Calculated properties

tetragonal Pd₃SrP (P4/nmm)
functional: r²SCAN
N(EF): 0.46 per eV per atom

tetragonal Ga₃Ir₂Ni (P4/mmm)
functional: r²SCAN
bulk elastic modulus: 218 GPa